Calculated properties

KBrCl2 [R-3m] | DFT (r2SCAN) | volume 28.8 Å³/atom
KBiS2(11-20) with an YN(100) overlayer | r²SCAN+rVV10 | work of separation 0.58 J/m² | shortest distance across 2.32 Å | interface dipole -0.18 eV
KNpGeBr6 [P-31c] | r²SCAN+U | mean Bader charge (K) 0.87 e | mean Bader charge (Np) 1.99 e | mean Bader charge (Ge) 1.03 e | mean Bader charge (Br) -0.65 e
SrAu2Ga2 [P4/nmm] | PBEsol with spin–orbit coupling | electron phonon coupling lambda 0.68 | three lowest branches share of lambda 43 % | superconducting temperature 1.5 K | superconducting temperature anisotropic 1.5 K | superconducting temperature by McMillan's formula 1.7 K | superconducting temperature by Allen and Dynes formula 1.8 K
U3TaC4 [P2/c] | DFT (r2SCAN) | magnetic moment 0.31 μB/atom
RbAgHgSe2 [C2/m] | DFT (r2SCAN) | electron effective mass 0.13 m_e
SnS2O6F2 [P21/c], (10-4) surface | DFT (r2SCAN) | surface energy 0.15 J/m2
hexagonal CuAlO2(10-10) deposited on Si3Ge(110) [diamond structure (100)], lattice match 2 | r²SCAN+rVV10 with HSE06 band edges | valence offset (film less substrate) -1.29 eV | conduction offset (film less substrate) 1.39 eV
CaSbO2I [Cmcm] | DFT (r2SCAN) | hole mass (along a) 0.84 m_e | hole mass (along c) 1.5 m_e | hole mass (along b) 2.3 m_e
Nb2Te3 [C2/m], at 300 K | r²SCAN+rVV10 | median speed (heat carriers along the best direction) 1.6 km/s | median lifetime (heat carriers along the best direction) 7.9 ps
Y2AgZn4Ga3 [P-4m2] | DFT (r2SCAN) | states at the Fermi level 0.30 per eV per atom
Zn2SnSiAs4 [I-4] | r²SCAN-L | formation energy -0.23 eV/atom
Mn3N [P6_322] | PBEsol+SOC (remark: not the ground state) | magnetic moment 1.91 μB/atom
ZrMoN2 [P-6m2] | DFT (r2SCAN) | formation energy -1.04 eV/atom
ordered Hg0.5Zn0.5O [R-3m] | DFT (r2SCAN) | percent change of axes for 1 percent of volume (a) 0.46 | percent change of axes for 1 percent of volume (c) 0.07
C12H10ClIN2 [P-1] | r²SCAN+rVV10 shifted to the HSE06 gap | refractive index at long wavelengths 1.94 | electronic permittivity 3.74 | refractive index at 589 nm 2.06 | birefringence at long wavelengths 0.463 | birefringence at 589 nm 0.539 | onset of direct absorption at 1 per μm 2.59 eV
Na3CoO2 [P4_2/mnm] | DFT (r2SCAN) | rms displacement along one axis at 0 K (Na) 0.072 Å | rms displacement along one axis at 0 K (Co) 0.047 Å | rms displacement along one axis at 0 K (O) 0.064 Å
quadruple perovskite LaCu3Cr4O12 | r²SCAN with spin–orbit coupling | orbital moments (spins along a, Cr) -0.022 μB
In3Al2N2As3 [R3m] | TPSS | calculated band gap 0.00 eV
RbBiF4 [Pmmn] | DFT (r2SCAN) | hole mass (along a) 1.8 m_e | hole mass (along b) 3.6 m_e
Ti5Rh3 [P4/mmm] | DFT (r2SCAN) | mean Bader basin volume (Ti) 11.5 Å³ | mean Bader basin volume (Rh) 20.7 Å³
KCoTc2O8 [P-3] | r²SCAN+U | plasma frequency 0.83 eV | rms Fermi velocity 0.99 ×10⁵ m/s | resistivity times mean free path 75.6 ×10⁻¹⁶ Ω m² | lowest plasma frequency 0.67 eV | highest plasma frequency 0.90 eV | resistivity times mean free path along best axis 67.3 ×10⁻¹⁶ Ω m²
amorphous In20Ga8S66Se6 | r²SCAN+rVV10 (remark: a learned potential made the glass; this method failed its lab check; its conductivities tend to be low) | Allen-Feldman thermal conductivity (100 K) 0.163 W/(m K) | Allen-Feldman thermal conductivity (150 K) 0.182 W/(m K) | Allen-Feldman thermal conductivity (200 K) 0.191 W/(m K) | Allen-Feldman thermal conductivity (250 K) 0.196 W/(m K) | Allen-Feldman thermal conductivity (400 K) 0.202 W/(m K) | Allen-Feldman thermal conductivity (500 K) 0.203 W/(m K)
thenardite (Na2SO4) [Fddd] | PBE0 | calculated band gap 7.77 eV